HSE06 + SOC gives Cu2Ga2Te3S (space group C2) an intrinsic conductivity normalised by the relaxation time τ at 900 K of 0.0011 ×10¹⁸ per Ω m s. r2SCAN + SOC predicts that CaCu4As2 (space group R-3m) (remark: The undoped crystal's own electrons and holes change the coefficient by 10 μV/K or more up to 10²¹ per cm³ at 300 K, up to 10²¹ at 600 K and up to 10²¹ at 900 K, and the second set's often at heavier doping and lower temperature too. Those values, of which some even have their sign reversed, hang on the overlap, and on giving electrons and holes the same relaxation time. r2SCAN can close a real gap. HSE06 gives these bands no gap) has an intrinsic conductivity normalised by the relaxation time τ at 300 K of 210 ×10¹⁸ per Ω m s, an intrinsic conductivity normalised by the relaxation time τ at 600 K of 210 ×10¹⁸ per Ω m s and an intrinsic conductivity normalised by the relaxation time τ at 900 K of 210 ×10¹⁸ per Ω m s. r2SCAN + SOC predicts that silver indium selenide (space group R3m) (remark: The undoped crystal's own electrons and holes change the coefficient by 10 μV/K or more up to 10²⁰ per cm³ at 300 K, up to 10²¹ at 600 K and up to 10²¹ at 900 K, and the second set's often at heavier doping and lower temperature too. Those values, of which some even have their sign reversed, hang on the overlap, and on giving electrons and holes the same relaxation time. r2SCAN can close a real gap. HSE06 gives these bands no gap) has a σaa/τ at zero doping and T = 300 K of 28 ×10¹⁸ per Ω m s, a σaa/τ at zero doping and T = 600 K of 34 ×10¹⁸ per Ω m s, a σaa/τ at zero doping and T = 900 K of 41 ×10¹⁸ per Ω m s, an intrinsic σ/τ along c at 300 K of 6.7 ×10¹⁸ per Ω m s, an intrinsic σ/τ along c at 600 K of 8.7 ×10¹⁸ per Ω m s and an intrinsic σ/τ along c at 900 K of 11 ×10¹⁸ per Ω m s. r2SCAN + SOC gives Ba2InAsS5 (space group Cmc21) a σaa/τ at zero doping and T = 900 K of 0.0023 ×10¹⁸ per Ω m s, a b-axis electrical conductivity per relaxation time σ/τ of the undoped material at 900 K of 6.3e-05 ×10¹⁸ per Ω m s and an intrinsic σ/τ along c at 900 K of 0.00053 ×10¹⁸ per Ω m s. HSE06 + SOC predicts that LuBiO2 (space group R-3m) has an intrinsic conductivity normalised by the relaxation time τ at 300 K of 580 ×10¹⁸ per Ω m s, an intrinsic conductivity normalised by the relaxation time τ at 600 K of 580 ×10¹⁸ per Ω m s and an intrinsic conductivity normalised by the relaxation time τ at 900 K of 580 ×10¹⁸ per Ω m s. HSE06 + SOC predicts that CuPt₂S₄ (space group P2/m) has an intrinsic conductivity normalised by the relaxation time τ at 600 K of 0.00049 ×10¹⁸ per Ω m s and an intrinsic conductivity normalised by the relaxation time τ at 900 K of 0.027 ×10¹⁸ per Ω m s. r2SCAN + SOC predicts that SrAg2GeSe2S2 (space group C2) (remark: The undoped crystal's own electrons and holes change the coefficient by 10 μV/K or more up to 10¹⁸ per cm³ at 900 K, and the second set's often at heavier doping and lower temperature too. Those values hang on the gap, and on giving electrons and holes the same relaxation time. r2SCAN usually makes a gap too narrow. HSE06 gives these bands a gap of 1.09 eV) has an intrinsic conductivity normalised by the relaxation time τ at 300 K of 9e-06 ×10¹⁸ per Ω m s, an intrinsic conductivity normalised by the relaxation time τ at 600 K of 0.0088 ×10¹⁸ per Ω m s and an intrinsic conductivity normalised by the relaxation time τ at 900 K of 0.11 ×10¹⁸ per Ω m s. HSE06 + SOC predicts that Ag₃Sc₃TiS₈ (space group R-3m) has an intrinsic conductivity normalised by the relaxation time τ at 900 K of 0.00091 ×10¹⁸ per Ω m s. r2SCAN + SOC predicts that SrYCuTeS₂ (space group Cmcm) (remark: The undoped crystal's own electrons and holes change the coefficient by 10 μV/K or more up to 10¹⁸ per cm³ at 900 K, and the second set's often at heavier doping and lower temperature too. Those values hang on the gap, and on giving electrons and holes the same relaxation time. r2SCAN usually makes a gap too narrow. HSE06 gives these bands a gap of 1.42 eV) has an intrinsic conductivity normalised by the relaxation time τ at 600 K of 0.00069 ×10¹⁸ per Ω m s and an intrinsic conductivity normalised by the relaxation time τ at 900 K of 0.025 ×10¹⁸ per Ω m s. r2SCAN + SOC predicts that Pb2AuI7 (space group P-1) (remark: The undoped crystal's own electrons and holes change the coefficient by 10 μV/K or more up to 10¹⁸ per cm³ at 600 K and up to 10¹⁹ at 900 K, and the second set's often at heavier doping and lower temperature too. Those values, of which some even have their sign reversed, hang on the gap, and on giving electrons and holes the same relaxation time. r2SCAN usually makes a gap too narrow. HSE06 gives these bands a gap of 1.29 eV) has an intrinsic conductivity normalised by the relaxation time τ at 600 K of 0.0036 ×10¹⁸ per Ω m s and an intrinsic conductivity normalised by the relaxation time τ at 900 K of 0.094 ×10¹⁸ per Ω m s. HSE06 + SOC gives ZrOsSi (space group Pnma) a σaa/τ at zero doping and T = 300 K of 0.81 ×10¹⁸ per Ω m s, a σaa/τ at zero doping and T = 600 K of 3.0 ×10¹⁸ per Ω m s, a σaa/τ at zero doping and T = 900 K of 8.0 ×10¹⁸ per Ω m s, a b-axis electrical conductivity per relaxation time σ/τ of the undoped material at 300 K of 0.59 ×10¹⁸ per Ω m s, a b-axis electrical conductivity per relaxation time σ/τ of the undoped material at 600 K of 2.6 ×10¹⁸ per Ω m s and a b-axis electrical conductivity per relaxation time σ/τ of the undoped material at 900 K of 7.3 ×10¹⁸ per Ω m s. r2SCAN + SOC predicts that Li₂CeP₂ (space group P-3m1) (remark: The undoped crystal's own electrons and holes change the coefficient by 10 μV/K or more up to 10¹⁸ per cm³ at 600 K and up to 10¹⁹ at 900 K, and the second set's often at heavier doping and lower temperature too. Those values hang on the gap, and on giving electrons and holes the same relaxation time. r2SCAN usually makes a gap too narrow. HSE06 gives these bands a gap of 1.36 eV) has an intrinsic conductivity normalised by the relaxation time τ at 600 K of 0.014 ×10¹⁸ per Ω m s and an intrinsic conductivity normalised by the relaxation time τ at 900 K of 0.36 ×10¹⁸ per Ω m s. r2SCAN + SOC gives CuPS₃ (space group P4₂/mnm) (remark: The undoped crystal's own electrons and holes change the coefficient by 10 μV/K or more up to 10¹⁸ per cm³ at 900 K, and the second set's often at heavier doping and lower temperature too. Those values hang on the gap, and on giving electrons and holes the same relaxation time. r2SCAN usually makes a gap too narrow) a σaa/τ at zero doping and T = 900 K of 0.0027 ×10¹⁸ per Ω m s and an intrinsic σ/τ along c at 900 K of 0.00075 ×10¹⁸ per Ω m s. r2SCAN + SOC predicts that ThPSe (space group P4/nmm) (remark: The undoped crystal's own electrons and holes change the coefficient by 10 μV/K or more up to 10²¹ per cm³ at 300 K, up to 10²¹ at 600 K and up to 10²¹ at 900 K, and the second set's often at heavier doping and lower temperature too. Those values hang on the overlap, and on giving electrons and holes the same relaxation time. r2SCAN can close a real gap) has an intrinsic conductivity normalised by the relaxation time τ at 300 K of 420 ×10¹⁸ per Ω m s, an intrinsic conductivity normalised by the relaxation time τ at 600 K of 420 ×10¹⁸ per Ω m s and an intrinsic conductivity normalised by the relaxation time τ at 900 K of 420 ×10¹⁸ per Ω m s. r2SCAN + SOC predicts that Ag₂Al₂Te₃Se (space group C2) has an intrinsic conductivity normalised by the relaxation time τ at 900 K of 0.00029 ×10¹⁸ per Ω m s. r2SCAN + SOC predicts that Bi₃ScSe₆ (space group P2₁/m) (remark: The undoped crystal's own electrons and holes change the coefficient by 10 μV/K or more up to 10¹⁹ per cm³ at 600 K and up to 10²⁰ at 900 K, and the second set's often at heavier doping and lower temperature too. Those values, of which some even have their sign reversed, hang on the gap, and on giving electrons and holes the same relaxation time. r2SCAN usually makes a gap too narrow. HSE06 gives these bands a gap of 0.56 eV) has a smallest principal value of intrinsic σ/τ at 300 K of 0.00088 ×10¹⁸ per Ω m s, a smallest principal value of intrinsic σ/τ at 600 K of 0.090 ×10¹⁸ per Ω m s and a smallest principal value of intrinsic σ/τ at 900 K of 0.41 ×10¹⁸ per Ω m s. HSE06 + SOC gives Ag2HgSiTeS3 (space group Cm) a σ/τ in the direction of maximum conductivity at zero doping and T = 600 K of 0.00015 ×10¹⁸ per Ω m s, a σ/τ in the direction of maximum conductivity at zero doping and T = 900 K of 0.0097 ×10¹⁸ per Ω m s, a relaxation-time-normalized conductivity at 600 K (undoped, second-highest principal value) of 0.00012 ×10¹⁸ per Ω m s, a relaxation-time-normalized conductivity at 900 K (undoped, second-highest principal value) of 0.0076 ×10¹⁸ per Ω m s, a smallest principal value of intrinsic σ/τ at 600 K of 9.7e-05 ×10¹⁸ per Ω m s and a smallest principal value of intrinsic σ/τ at 900 K of 0.0057 ×10¹⁸ per Ω m s. r2SCAN + SOC predicts that HfZr₂Pd₄As₄ (space group Pm) (remark: The undoped crystal's own electrons and holes change the coefficient by 10 μV/K or more up to 10²⁰ per cm³ at 300 K, up to 10²¹ at 600 K and up to 10²¹ at 900 K, and the second set's often at heavier doping and lower temperature too. Those values, of which some even have their sign reversed, hang on the overlap, and on giving electrons and holes the same relaxation time. r2SCAN can close a real gap. HSE06 gives these bands no gap) has a σ/τ in the direction of maximum conductivity at zero doping and T = 300 K of 24 ×10¹⁸ per Ω m s, a σ/τ in the direction of maximum conductivity at zero doping and T = 600 K of 26 ×10¹⁸ per Ω m s, a σ/τ in the direction of maximum conductivity at zero doping and T = 900 K of 30 ×10¹⁸ per Ω m s, a relaxation-time-normalized conductivity at 300 K (undoped, second-highest principal value) of 21 ×10¹⁸ per Ω m s, a relaxation-time-normalized conductivity at 600 K (undoped, second-highest principal value) of 23 ×10¹⁸ per Ω m s and a relaxation-time-normalized conductivity at 900 K (undoped, second-highest principal value) of 26 ×10¹⁸ per Ω m s. r2SCAN + SOC predicts that NiHf₂S₄ (space group Cm) (remark: The undoped crystal's own electrons and holes change the coefficient by 10 μV/K or more up to 10¹⁸ per cm³ at 300 K, up to 10¹⁹ at 600 K and up to 10²⁰ at 900 K, and the second set's often at heavier doping and lower temperature too. Those values, of which some even have their sign reversed, hang on the gap, and on giving electrons and holes the same relaxation time. r2SCAN usually makes a gap too narrow. HSE06 gives these bands a gap of 0.88 eV) has an intrinsic conductivity normalised by the relaxation time τ at 300 K of 0.012 ×10¹⁸ per Ω m s, an intrinsic conductivity normalised by the relaxation time τ at 600 K of 0.46 ×10¹⁸ per Ω m s and an intrinsic conductivity normalised by the relaxation time τ at 900 K of 2.0 ×10¹⁸ per Ω m s. r2SCAN + SOC predicts that MgHgCd₂S₄ (space group I-42m) has a σaa/τ at zero doping and T = 900 K of 0.00030 ×10¹⁸ per Ω m s and an intrinsic σ/τ along c at 900 K of 0.00028 ×10¹⁸ per Ω m s. r2SCAN + SOC gives Sb₂SeS₂ (space group R-3m) (remark: The undoped crystal's own electrons and holes change the coefficient by 10 μV/K or more up to 10¹⁸ per cm³ at 600 K and up to 10¹⁹ at 900 K, and the second set's often at heavier doping and lower temperature too. Those values, of which some even have their sign reversed, hang on the gap, and on giving electrons and holes the same relaxation time. r2SCAN usually makes a gap too narrow. HSE06 gives these bands a gap of 0.76 eV) a σaa/τ at zero doping and T = 300 K of 7.8e-05 ×10¹⁸ per Ω m s, a σaa/τ at zero doping and T = 600 K of 0.055 ×10¹⁸ per Ω m s, a σaa/τ at zero doping and T = 900 K of 0.61 ×10¹⁸ per Ω m s, an intrinsic σ/τ along c at 300 K of 2.4e-05 ×10¹⁸ per Ω m s, an intrinsic σ/τ along c at 600 K of 0.016 ×10¹⁸ per Ω m s and an intrinsic σ/τ along c at 900 K of 0.17 ×10¹⁸ per Ω m s. HSE06 + SOC predicts that SrZnSbF (space group P4/nmm) has an intrinsic conductivity normalised by the relaxation time τ at 300 K of 0.0027 ×10¹⁸ per Ω m s, an intrinsic conductivity normalised by the relaxation time τ at 600 K of 0.21 ×10¹⁸ per Ω m s and an intrinsic conductivity normalised by the relaxation time τ at 900 K of 1.1 ×10¹⁸ per Ω m s. HSE06 + SOC predicts that barium monosilicide (space group Cmcm) has an intrinsic conductivity normalised by the relaxation time τ at 300 K of 62 ×10¹⁸ per Ω m s, an intrinsic conductivity normalised by the relaxation time τ at 600 K of 64 ×10¹⁸ per Ω m s and an intrinsic conductivity normalised by the relaxation time τ at 900 K of 69 ×10¹⁸ per Ω m s. HSE06 + SOC gives Ba9Ge4O (space group I4/m) a σaa/τ at zero doping and T = 300 K of 0.0011 ×10¹⁸ per Ω m s, a σaa/τ at zero doping and T = 600 K of 0.15 ×10¹⁸ per Ω m s, a σaa/τ at zero doping and T = 900 K of 0.90 ×10¹⁸ per Ω m s, an intrinsic σ/τ along c at 300 K of 0.00068 ×10¹⁸ per Ω m s, an intrinsic σ/τ along c at 600 K of 0.11 ×10¹⁸ per Ω m s and an intrinsic σ/τ along c at 900 K of 0.81 ×10¹⁸ per Ω m s.